{"compound": "Y₅Au₂Bi intermetallic", "space_group": "I4/mcm", "method": "DFT-r2SCAN", "width of hyperbolic range [eV]": 0.00, "mean interband ε2 from 800 to 2500 nm": 33}
{"compound": "barium lead fluoride BaPbF₆", "space_group": "R3̄", "system": "F-site vacancy (V_F)", "method": "DD-RSH-CAM", "remark": "further charges may be stable", "transition level above valence band (+1/-1) [eV]": 6.09, "transition level below conduction band (+1/-1) [eV]": 2.39}
{"compound": "HfPdSn(100)/BaCeO₃(010)", "method": "r2SCAN+rVV10", "work of separation [J/m²]": 1.66, "shortest distance across [Å]": 1.96, "interface dipole [eV]": 2.09}
{"compound": "C2/m TaAs2(20-1) on F-43m CdS(110)", "method": "r2SCAN+rVV10 with HSE06 band edges", "remark": "this method failed a lab check: a barrier's change between two metals on one substrate", "electron barrier [eV]": 0.235, "hole barrier [eV]": 1.87}
{"compound": "cesium niobium oxide CsNbO₃", "space_group": "P2₁/c", "system": "600 K", "method": "DFT-r2SCAN", "lattice thermal conductivity (a) [W/(m K)]": 1.0, "lattice thermal conductivity (b) [W/(m K)]": 0.50, "lattice thermal conductivity (c) [W/(m K)]": 0.46}
{"compound": "Zr₄NiPd intermetallic", "space_group": "Cmmm", "method": "DFT-r2SCAN", "quadrupole coupling size (Pd) [MHz]": 81.7, "highest NQR line (Pd) [MHz]": 24.5}
{"compound": "lutetium scandium sulfide LuSc₂S₃", "space_group": "P3̄m1", "method": "DFT-HSE06", "bulk modulus [GPa]": 107}
{"compound": "Pb2OF2", "space_group": "P42/nmc", "system": "gap: HSE06, wavelength: 589, thickness: 500", "method": "r2SCAN with spin-orbit coupling, by independent particles and with the shift to HSE06's gap", "spread of the onset of absorption between polarisations with spin-orbit coupling [eV]": 0.20, "absorption coefficient at 589 nm with spin-orbit coupling [per μm]": 0, "limiting solar efficiency of a film 500 nm thick with spin-orbit coupling [%]": 0.1, "electronic permittivity by independent particles with spin-orbit coupling": 4.10, "Abbe number with spin-orbit coupling": 18.6}
{"compound": "strontium indium germanide SrInGe", "space_group": "C2/m", "method": "DFT-r2SCAN", "interband ε2 (3 eV)": 21, "interband ε2 (5 eV)": 5.2}
{"compound": "Mg4BiSbAs2O12", "space_group": "Amm2", "method": "DFT-r2SCAN", "mean electronic relative permittivity": 3.382, "long-wavelength refractive index (mean over directions)": 1.839}
{"compound": "Zr₃Cu₂Ga₄ intermetallic", "space_group": "C2/m", "method": "DFT-r2SCAN", "mean Bader charge (Zr) [e]": 1.45, "mean Bader charge (Cu) [e]": -0.68, "mean Bader charge (Ga) [e]": -0.74}
{"compound": "La4SbTe3", "space_group": "Cmmm", "system": "on the lattice of La4AsTe3", "method": "DFT-PBEsol", "density of states within about 0.2 eV of the Fermi level [states/eV per atom]": 0.533}
{"compound": "silver zinc indium telluride AgZnInTe₃", "space_group": "Cm", "system": "Sn on the In site (Sn_In)", "method": "r2SCAN+rVV10 with HSE06 band edges", "unpaired electrons (charge +1)": 0.00, "unpaired electrons (charge 0)": 1, "unpaired electrons (charge -1)": 0.00}
{"compound": "FeNi₃Pd intermetallic", "space_group": "P1̄", "method": "DFT-r2SCAN", "plasma frequency [eV]": 5.57, "rms Fermi velocity [×10⁵ m/s]": 4.59, "resistivity times mean free path [×10⁻¹⁶ Ω m²]": 10.6, "lowest plasma frequency [eV]": 5.37, "highest plasma frequency [eV]": 5.78, "resistivity times mean free path along best axis [×10⁻¹⁶ Ω m²]": 9.07}
{"compound": "Zr₆ZnBi₂ intermetallic", "space_group": "P6̄2m", "method": "r2SCAN+SOC", "density of states within about 0.2 eV of the Fermi level [states/eV per atom]": 0.514}
{"compound": "c-In₂O₃", "system": "C-W pair (C_O–W_In)", "method": "DFT-HSE06", "remark": "C_O–W_In(+6) has rearranged away from the named sites; the host may rearrange around C_O–W_In(+6); C_O–W_In(+6) may not be converged; the host may rearrange around C_O(+4); a level of C_O–W_In may be missing", "binding energy (positive if they attract) (C_O(+4) + W_In(+3) + e⁻ → C_O–W_In(+6)) [eV]": -2.35}